Q: What does PBEsol give for GaAsO4 in F-43m?
A: The cell volume V is 512.3 Å³, the number of atoms in the cell is 24 and the volume per atom is 21.34 Å³.